Computed values

We ran DFT (r2SCAN) on P at infinite dilution in Pt3GaSi5 (space group Pmn2_1) and found that its solution energy of P referenced to its chemical potential at saturation is 0.13 eV, its volume change per P solute atom is -4.2 Å^3 and its heat of solution at saturation minus that from the element is 0.69 eV.